compound  symmetry  functional  result
F₆MnSn  R3̄, rhombohedral  r²SCAN+U  formation energy -2.85 eV/atom
Au₂BaSb₂  P4/nmm, tetragonal  r²SCAN+rVV10  interband ε2 (3 eV) 13; interband ε2 (5 eV) 7.4